First-principles data

Crystal & Space group & Case & Functional & Remark & Surface ionization potential (IP) [eV] \\
\hline
CsK2Sc(PO4)2 & No. 164 & (01-11) surface, terminated by a half layer of CsO2 over K, from the bulk band edges & HSE & - & 6.5 \\
nitratine (nitrate of soda) & No. 167 & (10-11) surface, terminated by a half layer of NaO2 over NO, from the bulk band edges & HSE & - & 7.7 \\
Mg8ZnN6 & No. 193 & (11-20) surface & r²SCAN & - & 3.3 \\
Sc2MoO6 & No. 136 & (100) surface, terminated by O over 2 O, from the bulk band edges & r²SCAN & - & 7.7 \\
MgZnO2 & No. 122 & (101) surface, terminated by a half layer of O over Mg, O and Zn, from the bulk band edges & HSE & - & 7.0 \\
AgCd2GaS4 & No. 121 & (110) surface, terminated by S over 2 Cd, from the bulk band edges & HSE & - & 6.6 \\
La2Mn2O3Se2 & No. 139 & (001) surface, terminated by a half layer of Se over La, from the bulk band edges & r²SCAN & - & 5.2 \\
Na2Mg2NiH6 & No. 62 & (101) surface, terminated by Na over NaH2, from the bulk band edges & r²SCAN & - & 2.9 \\
Ni2Ge(BO3)2 & No. 148 & (01-15) surface, terminated by O over NiBO2, from the bulk band edges & r2SCAN+U+rVV10 & - & 5.8 \\
palladium disulfide & No. 58 & (010) surface & r²SCAN & - & 5.2 \\
lutetium disilicate & No. 96 & (100) surface, terminated by O (out of LuSiO2) over a half layer of O, a half layer of O and LuSiO, from the bulk band edges & HSE & - & 9.3 \\
In3GaPAs3 & No. 156 & (11-20) surface, 10.5 Å thin film & HSE & - & 5.5 \\
NaBr·2H2O & P21/c & (001) surface, ending in H over H, O, H (out of BrHO), H, BrO (out of BrHO) and Na, from the bulk band edges & r2SCAN+rVV10 & - & 7.1 \\
calcium dioxide & No. 139 & (001) surface, terminated by O over Ca, from the bulk band edges & r²SCAN & - & 5.7 \\
Rb2AgTaS4 & No. 70 & (010) surface, 10.1 Å thin film & GGA-PBEsol & - & 4.9 \\
MnBiSe2Br & No. 62 & (010) surface, 8.0 Å thin film & HSE & not the ground state & 6.0 \\
In2GeS4 & No. 12 & (110) surface, terminated by a half layer of Ge over S, from the bulk band edges & r²SCAN & - & 5.2 \\
tungstic oxide & No. 167 & (11-26) surface, terminated by a half layer of O over a half layer of W, a half layer of O and O, from the bulk band edges & HSE & - & 9.2 \\
K3SmAs2S8 & No. 15 & (110) surface, terminated by a half layer of K over As, from the bulk band edges & HSE & 4f levels left out & 6.2 \\
DyNiBi & F-43m & (110) surface, ending in DyNiBi over DyNiBi, from the bulk band edges & r²SCAN & 4f levels left out & 3.6 \\
BiInS3 & Pnma & (001) surface, ending in S over Bi, from the bulk band edges & HSE & - & 6.5 \\
Rb2LiGaF6 & No. 166 & (01-12) surface, terminated by Rb over F, from the bulk band edges & HSE & - & 8.6 \\
RaAg2SnSe4 & No. 23 & (001) surface, 8.5 Å thin film & GGA-PBEsol & - & 5.1 \\
ZnPtF6 & No. 148 & (01-12) surface & r²SCAN & - & 8.9 \\